Task: estimate the r2SCAN meta-GGA result for LiCdGe (P-6m2).
Answer: total spin moment 0.00 μB per formula unit

Q: What does r2SCAN meta-GGA give for KNa2VO4 (I-42m)?
A: The total spin moment is 0.00 μB per formula unit.

Q: What does r2SCAN+U give for KCo2F6 (Pmn21)?
A: The magnetic moment is 1.00 μB/formula unit.

Q: What does r2SCAN meta-GGA give for LaHo2S4 (Cmcm) (remark: 4f moments left out)?
A: The total spin moment is 0.00 μB per formula unit.

Q: What does r2SCAN+rVV10 give for InAs2Se6 (C2/c)?
A: The net moment is 0.00 μB/formula unit.

Q: What does r2SCAN+U give for Cd6FeO8 (I4/mmm)?
A: The magnetic moment is 4.00 μB/formula unit.

Q: What does DFT (PBEsol) give for NbW3Co8 (P-4m2) (remark: another spin order may be lower)?
A: The net magnetic moment is 1.49 μB/formula unit.

Task: estimate the r2SCAN meta-GGA result for MnIn2 (P4/mmm) (remark: other calculations of this phase find no net moment).
Answer: net magnetisation per formula unit 3.40 μ_B